Computed values

- BaAgSb (I4₁md, No. 109): r2SCAN+rVV10 field gradient Vzz (Ba) -4.91 ×10²¹ V/m², field gradient's asymmetry (Ba) 0.66, quadrupole coupling size (Ba) 28.0 MHz, highest NQR line (Ba) 15.0 MHz, field gradient Vzz (Ag) 19.4 ×10²¹ V/m², field gradient's asymmetry (Ag) 0.01
- c-BN(100)/orthorhombic BiVO₄(010) junction: r2SCAN+rVV10 work of separation 3.24 J/m², shortest distance across 1.50 Å, interface dipole 3.62 eV
- B-Ta₂O₅, palladium interstitial: HSE06 (remark: further charges may be stable) zero phonon line (hole capture at charge +1) 2.62 eV, relaxation energy (hole capture at charge +1) 1.41 eV, mean phonon energy (hole capture at charge +1) 56 meV, lower bound on the Huang Rhys factor (hole capture at charge +1) 25.2, classical barrier to nonradiative capture (hole capture at charge +1) 0.26 eV, emission peak if radiative (hole capture at charge +1) 1.21 eV
- fcc Ca(110) surface (Fm3̄m, No. 225), outermost layer Ca, subsurface Ca: r²SCAN surface energy 0.59 J/m²